Computed values

[r²SCAN] monoclinic lanthanum palladium carbide La4PdC (C2/c, no. 15): field gradient Vzz (C) = -0.28 ×10²¹ V/m²
[r²SCAN+U] triclinic MgMnSiO5 (P-1, no. 2): field gradient Vzz (Mg) = 3.23 ×10²¹ V/m², field gradient's asymmetry (Mg) = 0.75, quadrupole coupling size (Mg) = 15.5 MHz, highest NQR line (Mg) = 4.28 MHz, field gradient Vzz (Si) = -1.63 ×10²¹ V/m², field gradient's asymmetry (Si) = 0.59
[r²SCAN] rhombohedral silver copper sulfide AgCu3S3 (R-3, no. 148): field gradient Vzz (Ag) = -0.92 ×10²¹ V/m², field gradient's asymmetry (Ag) = 0.00, field gradient Vzz (Cu) = -1.47 ×10²¹ V/m², field gradient's asymmetry (Cu) = 0.98, quadrupole coupling size (Cu) = 7.82 MHz, highest NQR line (Cu) = 4.49 MHz
[r²SCAN] orthorhombic calcium chromium nitride Ca3CrN4 (Pnma, no. 62): field gradient Vzz (Cr) = 2.36 ×10²¹ V/m², field gradient's asymmetry (Cr) = 0.30, quadrupole coupling size (Cr) = 8.55 MHz, highest NQR line (Cr) = 4.34 MHz
[r²SCAN] orthorhombic Na2SrAl4Si4O16 (Iba2, no. 45): field gradient Vzz (Na) = 1.11 ×10²¹ V/m², field gradient's asymmetry (Na) = 0.65, quadrupole coupling size (Na) = 2.79 MHz, highest NQR line (Na) = 1.49 MHz, field gradient Vzz (Sr) = 4.92 ×10²¹ V/m², field gradient's asymmetry (Sr) = 0.12
[r²SCAN] MnTi3S6 (P-31c): field gradient Vzz (Mn) = -2.30 ×10²¹ V/m², field gradient's asymmetry (Mn) = 0.00, quadrupole coupling size (Mn) = 18.4 MHz, highest NQR line (Mn) = 5.51 MHz, field gradient Vzz (S) = 2.35 ×10²¹ V/m², field gradient's asymmetry (S) = 0.31
[r²SCAN] monoclinic Cm3SiS6Cl (P2_1, no. 4): field gradient Vzz (Si) = -0.97 ×10²¹ V/m², field gradient's asymmetry (Si) = 0.15, field gradient Vzz (Cl) = -7.02 ×10²¹ V/m², field gradient's asymmetry (Cl) = 0.36, quadrupole coupling size (Cl) = 13.9 MHz, highest NQR line (Cl) = 7.08 MHz
[r²SCAN+rVV10] orthorhombic In2Po3 (Imm2, no. 44): field gradient Vzz (In) = -5.87 ×10²¹ V/m², field gradient's asymmetry (In) = 0.31, quadrupole coupling size (In) = 109 MHz, highest NQR line (In) = 18.1 MHz
[r²SCAN] tetragonal manganese indium aluminum sulfide MnInAlS4 (I-4, no. 82): field gradient Vzz (Mn) = 2.12 ×10²¹ V/m², field gradient's asymmetry (Mn) = 0.00, quadrupole coupling size (Mn) = 16.9 MHz, highest NQR line (Mn) = 5.07 MHz, field gradient Vzz (In) = -2.05 ×10²¹ V/m², field gradient's asymmetry (In) = 0.01
[r²SCAN+U] MnFeCrO4 (P4122): field gradient Vzz (Cr) = -0.93 ×10²¹ V/m², field gradient's asymmetry (Cr) = 0.36, quadrupole coupling size (Cr) = 3.36 MHz, highest NQR line (Cr) = 1.71 MHz
[r²SCAN] Hf2Si (I4/mcm): field gradient Vzz (Hf) = -5.85 ×10²¹ V/m², field gradient's asymmetry (Hf) = 0.44, quadrupole coupling size (Hf) = 477 MHz, highest NQR line (Hf) = 100 MHz, field gradient Vzz (Si) = 4.33 ×10²¹ V/m², field gradient's asymmetry (Si) = 0.00
[r²SCAN+rVV10] monoclinic C8H20N4P2S2 (P2_1/c, no. 14): field gradient Vzz (P) = 5.50 ×10²¹ V/m², field gradient's asymmetry (P) = 0.10, field gradient Vzz (S) = 18.8 ×10²¹ V/m², field gradient's asymmetry (S) = 0.10, quadrupole coupling size (S) = 31.5 MHz, highest NQR line (S) = 15.8 MHz
[r²SCAN+rVV10] tetragonal Ba-Rh-Pd-Bi compound Ba2Rh3PdBi4 (P-4m2, no. 115): field gradient Vzz (Ba) = -0.81 ×10²¹ V/m², field gradient's asymmetry (Ba) = 0.94, quadrupole coupling size (Ba) = 4.63 MHz, highest NQR line (Ba) = 2.63 MHz, field gradient Vzz (Pd) = 4.15 ×10²¹ V/m², field gradient's asymmetry (Pd) = 0.00
[r²SCAN+U] monoclinic CaW(PO4)2 (C2/m, no. 12): field gradient Vzz (Ca) = -4.08 ×10²¹ V/m², field gradient's asymmetry (Ca) = 0.74, quadrupole coupling size (Ca) = 4.02 MHz, highest NQR line (Ca) = 0.812 MHz, field gradient Vzz (W) = 34.0 ×10²¹ V/m², field gradient's asymmetry (W) = 0.40
[r²SCAN] rhombohedral Y-Sc-Mg-Au compound YSc2MgAu4 (R-3m, no. 166): field gradient Vzz (Y) = -4.97 ×10²¹ V/m², field gradient's asymmetry (Y) = 0.00, field gradient Vzz (Sc) = 2.94 ×10²¹ V/m², field gradient's asymmetry (Sc) = 0.00, quadrupole coupling size (Sc) = 15.6 MHz, highest NQR line (Sc) = 3.35 MHz
[r²SCAN+rVV10] orthorhombic strontium bismuth indium sulfide Sr2BiInS5 (Cmc2_1, no. 36): field gradient Vzz (Bi) = -16.9 ×10²¹ V/m², field gradient's asymmetry (Bi) = 0.19, quadrupole coupling size (Bi) = 172 MHz, highest NQR line (Bi) = 28.7 MHz, field gradient Vzz (In) = 10.3 ×10²¹ V/m², field gradient's asymmetry (In) = 0.75